Simulation summary

rev-vdW-DF2 run on ordered SnS1.5Se0.5 (P3m1) finished: volume of the unit cell = 142.9 Å³, number of atoms in the cell = 6
r²SCAN run on Sr3Mg8Rh4 (Fm-3m) finished: volume of the unit cell = 2549 Å³, number of atoms in the cell = 120
r2SCAN+rVV10 run on ordered Ga0.5Al0.5Sb (I-42d) finished: volume of the unit cell (16 atoms) = 461.3 Å³
GGA-PBEsol run on CaIrO3-type Ga2O3 (Cmcm) finished: volume of the unit cell = 185.4 Å³, number of formula units Z = 4